SevenNet-l3i5 (machine-learned potential) predicts that orthorhombic Al3As2Sb in C222_1 has a unit cell volume (24 atoms) of 626.5 Å³.

PET-MAD-S 1.6 (machine-learned potential) gives monoclinic LiSePS in Pm a unit cell volume of 78.49 Å³ and a number of atoms in the cell of 4.

DFT-PBE predicts that monoclinic HfZnO3 in Cm has a cell volume V (Z = 4) of 248.2 Å³.

DFT-PBE gives tetragonal ZrSrO3 in P4mm a volume of the unit cell of 73.76 Å³ and a number of formula units Z of 1.

AM05 predicts that monoclinic RaSe2 in C2/c has a unit cell volume of 421.2 Å³ and a number of atoms in the cell of 12.

r²SCAN+U predicts that monoclinic Cr2InFeO8 in C2/m has a volume of the conventional unit cell (24 atoms) of 304.6 Å³.

DFT-PBE predicts that trigonal CuYTe2 in P3m1 has a volume of the unit cell (4 atoms) of 114.1 Å³ and a volume per atom of 28.52 Å³.

MACE-MPA-0+D3(BJ) (machine-learned potential) predicts that rhombohedral ordered Na0.5Li0.5Ta0.5Nb0.5O3 in R3 has a volume of the conventional unit cell (hexagonal axes) of 363.2 Å³, a number of atoms in the cell of 30 and a volume per atom of 12.11 Å³.

HSE06+D3(BJ) gives monoclinic HfTe2S in P2_1/m a unit cell volume (8 atoms) of 189.1 Å³.

vdW-DF3-opt2 predicts that trigonal Be4Mg2S3Se3 in P3m1 has a conventional cell volume of 221.6 Å³ and a number of formula units Z of 1.

r²SCAN+U gives monoclinic Rh3CrO6 in P2_1/c a unit cell volume of 812.8 Å³ and a number of formula units Z of 8.

DFT-r2SCAN gives hexagonal Cu3Ge in P6_3/mmc a cell volume (Z = 2) of 99.07 Å³.